Computed values

| Compound | Symmetry | System | Theory | Remark | Result |
|---|---|---|---|---|---|
| monoclinic hafnium oxide | - | Ca-W pair (Ca$_{\mathrm{Hf}}$–W$_{\mathrm{Hf}}$) | r2SCAN | the host may rearrange around Ca_Hf–W_Hf(+2) | metastable (2+/+) double donor level above the valence band -0.07 eV |
| monoclinic gallium oxide | - | C-Zn pair (C$_{\mathrm{O}}$–Zn$_{\mathrm{Ga}}$) | r2SCAN | - | metastable (4+/3+) transition level above the valence band 0.37 eV; metastable (3+/2+) triple donor level above the valence band 2.40 eV; metastable (2+/+) double donor level above the valence band 1.98 eV; metastable (+/0) donor level above the valence band 1.43 eV |
| ZnO (zinc oxide) | - | S-vacancy pair (S$_{\mathrm{O}}$–V$_{\mathrm{Zn}}$) | r2SCAN | S_O–v_Zn can rearrange into a lower defect | metastable (2+/+) double donor level above the valence band -0.80 eV; metastable (0/−) acceptor level above the valence band 0.52 eV; metastable (−/2−) double acceptor level above the valence band 0.84 eV |
| cubic yttrium oxide | Ia$\bar{3}$ | oxygen–yttrium divacancy (V$_{\mathrm{O}}$–V$_{\mathrm{Y}}$) | r2SCAN | - | metastable (+/0) donor level above the valence band 0.25 eV; metastable (0/−) acceptor level above the valence band 0.64 eV |
| ZnSe (zinc selenide) | - | Cl-vacancy pair (Cl$_{\mathrm{Se}}$–V$_{\mathrm{Zn}}$) | r2SCAN | - | metastable (0/−) acceptor level above the valence band 0.19 eV |
| MgO (magnesium oxide) | - | Ga-N pair (Ga$_{\mathrm{Mg}}$–N$_{\mathrm{O}}$) | HSE06 | Ga_Mg–N_O(+4) may not be converged | metastable (4+/3+) transition level above the valence band 0.46 eV; metastable (4+/3+) transition level below the conduction band 6.08 eV |
| GaN (gallium nitride) | - | vacancy-F pair (V$_{\mathrm{Ga}}$–F$_{\mathrm{i}}$) | r2SCAN | v_Ga–F_i(-4) may not be converged; v_Ga–F_i can rearrange into a lower defect | metastable (3−/4−) transition level above the valence band 2.45 eV |
| Si (silicon) | - | Bi-Si pair (Bi$_{\mathrm{Si}}$–Si$_{\mathrm{i}}$) | r2SCAN | - | metastable (3+/2+) triple donor level above the valence band 0.08 eV; metastable (2+/+) double donor level above the valence band 0.19 eV |
| hexagonal germanium dioxide | - | vacancy on the Ge sublattice | PBE0 | v_Ge(-4) may not be converged; v_Ge can rearrange into a lower defect | metastable (3−/4−) transition level above the valence band 4.60 eV |
| monoclinic zirconia | - | C-Ca pair (C$_{\mathrm{O}}$–Ca$_{\mathrm{Zr}}$) | PBE0 | the host may rearrange around C_O–Ca_Zr(+1) | metastable (+/0) donor level above the valence band 3.84 eV |
| HfZrO$_{4}$ (HZO) | Pc | La-Y pair (La$_{\mathrm{Hf}}$–Y$_{\mathrm{Zr}}$), an ordered alloy | HSE06 | - | metastable (0/−) acceptor level above the valence band 1.31 eV; metastable (0/−) acceptor level below the conduction band 4.27 eV; metastable (−/2−) double acceptor level above the valence band 0.82 eV; metastable (−/2−) double acceptor level below the conduction band 4.76 eV |
| 4H-silicon carbide | P6$_{3}$mc | N-P pair (N$_{\mathrm{C}}$–P$_{\mathrm{Si}}$) | HSE06 | - | metastable (2+/+) double donor level above the valence band 2.07 eV; metastable (2+/+) double donor level below the conduction band 1.07 eV; metastable (+/0) donor level above the valence band 1.98 eV; metastable (+/0) donor level below the conduction band 1.16 eV |
| A-lanthanum oxide | - | Ge-vacancy pair (Ge$_{\mathrm{La}}$–V$_{\mathrm{La}}$) | r2SCAN | Ge_La–v_La can rearrange into a lower defect | metastable (−/2−) double acceptor level above the valence band 0.36 eV; metastable (2−/3−) triple acceptor level above the valence band 3.79 eV |
| beta-silicon nitride | P6$_{3}$/m | H-O pair (H$_{\mathrm{i}}$–O$_{\mathrm{i}}$) | r2SCAN | the host may rearrange around H_i–O_i(-1) | metastable (0/−) acceptor level above the valence band 0.73 eV |
| CdTe (cadmium telluride) | - | interstitial H atom | HSE06 | - | metastable (0/−) acceptor level above the valence band 0.88 eV; metastable (0/−) acceptor level below the conduction band 0.63 eV |
| zinc-blende SiGe | - | interstitial H atom, an ordered alloy | r2SCAN | - | metastable (+/0) donor level above the valence band 0.55 eV; metastable (0/−) acceptor level above the valence band 0.03 eV |